[r2SCAN+rVV10] Ag2InAs (Pmm2, no. 25): D_calc = 7.48 g/cm3, energy above the convex hull of competing phases = 28 meV atom⁻¹, energy of cohesion = 3.16 eV atom⁻¹, electronic density of states at the Fermi level N(E_F) = 0.16 per eV per atom
[r2SCAN+rVV10] melt-quenched amorphous Si33.33O66.67 (at.%) (remark: a learned potential made the glass): volumetric mass density = 2.26 g/cm3
[r2SCAN+rVV10] amorphous Si81Na11B8 oxide (remark: a learned potential made the glass): material density = 2.249 g/cm3, E = 56.829 GPa, average cation CN = 4.065, mean bond length = 1.725 Å, energy of formation = -2.892 eV atom⁻¹
[r2SCAN+rVV10] KYCd2Te4 (P-3m1, no. 164): D_calc = 5.12 g/cm3, energy above the convex hull of competing phases = 35 meV atom⁻¹, energy of cohesion = 3.30 eV atom⁻¹
[r²SCAN] VFe8 (I4/mmm): D_calc = 7.80 g/cm3
[r²SCAN] a-Fe53Co34Zr13 (remark: a learned potential made the glass; some cells are partly ordered): material density = 7.87 g/cm3
[r2SCAN+U] Ba3Mn7O10 (Pmmm): D_calc = 5.74 g/cm3, energy above the convex hull of competing phases = 28 meV atom⁻¹
[r²SCAN] MgZr3Fe8 (R3m): D_calc = 7.06 g/cm3, energy above the convex hull of competing phases = 27 meV atom⁻¹, energy of cohesion = 4.80 eV atom⁻¹, electronic density of states at the Fermi level N(E_F) = 0.49 per eV per atom
[r2SCAN+rVV10] Na4OI2 (I4/mmm, no. 139): D_calc = 3.58 g/cm3, energy above the convex hull of competing phases = -6 meV atom⁻¹, energy of cohesion = 2.93 eV atom⁻¹
[r²SCAN] BaNi5Ga3 (P4/mmm, no. 123): D_calc = 7.46 g/cm3, energy above the convex hull of competing phases = 61 meV atom⁻¹, energy of cohesion = 4.05 eV atom⁻¹, electronic density of states at the Fermi level N(E_F) = 0.70 per eV per atom
[r2SCAN+rVV10] melt-quenched amorphous Zr0.47Hf0.29Si0.24O1.742N0.172 (remark: a learned potential made the glass): material density = 5.971 g/cm3, E = 125.561 GPa, average cation CN = 5.768, mean bond length = 2.046 Å, energy of formation = -3.295 eV atom⁻¹
[r²SCAN] CaY (R-3m): D_calc = 2.86 g/cm3
[a learned potential] melt-quenched amorphous (SrO)0.449(SiO2)0.427(Al2O3)0.124: mass density ρ_m = 3.395 g/cm3, number density = 67.451 atoms/nm³, average cation coordination = 5.188
[a learned potential] melt-quenched amorphous Ge21Si13Sb24Te42: mass density ρ_m = 5.231 g/cm3, number density = 30.969 atoms/nm³, mean coordination number (MCN) = 3.103
[r2SCAN+rVV10] trithallium lead pentabromide (Tl3PbBr5) (P41, no. 76): D_calc = 7.00 g/cm3; vs measured: Tl3PbBr5 (orthorhombic, P212121): density 6.8 g/cm³
[r²SCAN] Na4Al4Ge12Si7 (I-43m, no. 217): D_calc = 3.62 g/cm3, energy above the convex hull of competing phases = 86 meV atom⁻¹, energy of cohesion = 3.66 eV atom⁻¹
[r²SCAN] PtZn3 (I4/mmm, no. 139): D_calc = 11.64 g/cm3, energy above the convex hull of competing phases = -13 meV atom⁻¹, energy of cohesion = 2.95 eV atom⁻¹, electronic density of states at the Fermi level N(E_F) = 0.21 per eV per atom
[r²SCAN] Nb3Mo2Ru (P-3m1, no. 164): D_calc = 9.67 g/cm3, energy above the convex hull of competing phases = 1 meV atom⁻¹, energy of cohesion = 6.36 eV atom⁻¹, electronic density of states at the Fermi level N(E_F) = 0.61 per eV per atom
[r2SCAN+U+rVV10] copper(II) pyrovanadate (Cu2V2O7) (C2, no. 5): D_calc = 3.92 g/cm3, energy above the convex hull of competing phases = 19 meV atom⁻¹; vs measured: Cu2V2O7 (β (ziesite), C2/c): density 3.86 g/cm³ (measured specific gravity, synthetic)
[r²SCAN] a-W76Zr24 (remark: a learned potential made the glass; some cells are partly ordered): material density = 14.9 g/cm3
[r²SCAN] B2 YAu: D_calc = 10.30 g/cm3, energy above the convex hull of competing phases = 41 meV atom⁻¹, energy of cohesion = 4.69 eV atom⁻¹, electronic density of states at the Fermi level N(E_F) = 0.51 per eV per atom
[r²SCAN] Sr2Pt3CuGa4 (P-4m2, no. 115): D_calc = 9.34 g/cm3
[r2SCAN+rVV10] CdZnTe2 (I-42d): D_calc = 5.77 g/cm3, energy above the convex hull of competing phases = 4 meV atom⁻¹, energy of cohesion = 2.53 eV atom⁻¹
[PBEsol] Cu5Ni7 (P3m1, no. 156): D_calc = 9.373 g/cm3, avg. NN distance r_NN = 2.460 Å, a = 2.468 Å, lattice constant c = 24.48 Å, ⟨d_NN⟩ (Ni site, 12-fold coordination) = 2.469 Å
[r²SCAN] Ba2Sr(O2)3 (C2/m, no. 12): D_calc = 5.39 g/cm3, energy above the convex hull of competing phases = 12 meV atom⁻¹, energy of cohesion = 4.63 eV atom⁻¹
[r²SCAN] LaZr2Ga2 (I4/mmm, no. 139): D_calc = 6.442 g/cm3, avg. NN distance r_NN = 2.829 Å, a = 4.348 Å, lattice constant c = 12.56 Å, ⟨d_NN⟩ (Zr site, 8-fold coordination) = 2.971 Å
[r²SCAN] NaLaSn2(P2Se6)(P2S6) (P1, no. 1): D_calc = 3.94 g/cm3, energy above the convex hull of competing phases = 24 meV atom⁻¹, energy of cohesion = 3.59 eV atom⁻¹
[r2SCAN+rVV10] CrRuO5 (Immm, no. 71): D_calc = 5.07 g/cm3, energy above the convex hull of competing phases = 169 meV atom⁻¹, energy of cohesion = 4.86 eV atom⁻¹, electronic density of states at the Fermi level N(E_F) = 0.13 per eV per atom
[r2SCAN+U+rVV10] MoOSeCl7 (P-1, no. 2): D_calc = 2.94 g/cm3
[r2SCAN+rVV10] BiGeS4 (I-42m): D_calc = 4.43 g/cm3, energy above the convex hull of competing phases = 249 meV atom⁻¹, energy of cohesion = 3.29 eV atom⁻¹, electronic density of states at the Fermi level N(E_F) = 0.35 per eV per atom
[r2SCAN+rVV10] melt-quenched amorphous Si6Sb5Te49Se40 (remark: a learned potential made the glass): material density = 5.042 g/cm3, E = 16.3 GPa, average CN = 2.32, mean bond length = 2.610 Å, energy of formation = -0.0181 eV atom⁻¹
[PBEsol] LaNb2Ge2 (I4/mmm): D_calc = 7.71 g/cm3, energy above the convex hull of competing phases = 21 meV atom⁻¹, electronic density of states at the Fermi level N(E_F) = 0.36 per eV per atom